| compound | space group | system | theory | remark | result |
|---|---|---|---|---|---|
| PdPt2Cu5 | I4/mmm, no. 139 | - | r2SCAN meta-GGA | - | ε′(633 nm) -12; ε″(633 nm) 20 |
| Fe6Cu3PdNi2 | P4/mmm | -0.75% biaxial strain in the (001) plane | HSE06 hybrid DFT | - | DOS within ~0.4 eV of E_F 0.409 states/eV per atom; spin polarization near the Fermi level -47.32 %; highest spin moment of any atom 3.238 μB |
| YPt7Sn2P2 | I4/mmm, no. 139 | - | r2SCAN meta-GGA | - | ε′(633 nm) 6.0; ε″(633 nm) 25 |
| Cs2PtC2 | P-3m1, no. 164 | Cs vacancy (VCs), under the most favorable growth conditions for the defect | r2SCAN with HSE06 band edges | - | energy of formation for net charge 0 with the electron chemical potential at the VBM 2.09 eV; energy of formation for net charge -1 with the electron chemical potential at the VBM 2.14 eV |
| PbNi(SeO3)2 | Pnma, no. 62 | - | r2SCAN+U | - | absolute local spin moment on Ni including SOC 1.71 μB |
| HfSnS3 | Pnma, no. 62 | Sb atom occupying a Sn lattice site (SbSn) | r2SCAN+rVV10 with HSE06 band edges | further charges may be stable | (+/-) thermodynamic transition level above the valence band edge 1.56 eV; (+/-) thermodynamic transition level below the conduction band edge 0.11 eV |
| HfRhPdGa | F-43m, no. 216 | - | r2SCAN meta-GGA | - | ε_2^inter(0.5 eV) 51; ε_2^inter(0.75 eV) 27; ε_2^inter(1 eV) 26; ε_2^inter(1.25 eV) 25; ε_2^inter(1.5 eV) 13; ε_2^inter(2 eV) 8.0 |
| β-mercury(II) sulfide | F-43m, no. 216 | - | r2SCAN+rVV10 | - | frequency of the most intense Raman mode 166 cm-1 |
| Cu2CdGeSe4 | Pc | electrons | r2SCAN + SOC | The undoped crystal's own electrons and holes change the coefficient by 10 μV/K or more up to 10¹⁸ per cm³ at 600 K and up to 10¹⁹ at 900 K, and the second set's often at heavier doping and lower temperature too. Those values hang on the gap, and on giving electrons and holes the same relaxation time. r2SCAN usually makes a gap too narrow. HSE06 gives these bands a gap of 0.85 eV | Seebeck coefficient α for a doping density of 1e+18/cm³ at 900 K -127 μV K⁻¹; Seebeck coefficient α for a doping density of 1e+19/cm³ at 900 K -141 μV K⁻¹; Seebeck coefficient α for a doping density of 1e+20/cm³ at 900 K -121 μV K⁻¹ |
| Sr3Ga3Ge2TaO14 | P321, no. 150 | biaxial ε_∥ = +2%, (0001) plane | DFT (PBEsol) | doubtful | reciprocal of the direction-averaged inverse hole effective mass 2.963 mₑ |
| AgCuCd2F8 | P-1, no. 2 | - | r2SCAN meta-GGA | - | m_e* 26.00 mₑ |
| La2Ru | Pnma | - | r2SCAN meta-GGA | - | bulk elastic modulus 47 GPa |
| Cu2SnP | Pmmn, no. 59 | - | r2SCAN meta-GGA | - | copper 3d density of states at the Fermi energy per eV per copper atom 0.17; tin 5s density of states at the Fermi energy per eV per tin atom 0.13; tin 5p density of states at the Fermi energy per eV per tin atom 0.41; phosphorus 3p density of states at the Fermi energy per eV per phosphorus atom 0.60 |
| SrCr2SnO6 | R3, no. 146 | - | HSE06 hybrid DFT | - | largest sphere-integrated Cr moment magnitude 2.47 μB |
| C6H15BrN2O4 | P21 | - | r2SCAN+rVV10 | - | elastic modulus c46 0.1 GPa |
| SrMgSbBr | R-3m, no. 166 | - | r2SCAN+rVV10 | - | m_e* 0.35 mₑ |